CHGNet 0.3.0+D3(BJ) (machine-learned potential) predicts that Y2SiMoO8 (I-4, tetragonal) has a volume of the unit cell of 281.7 Å³, a number of atoms in the cell of 24 and a volume per atom of 11.74 Å³.

PBEsol gives TiNbVTaO8 (Pm, monoclinic) a unit cell volume (12 atoms) of 132.3 Å³.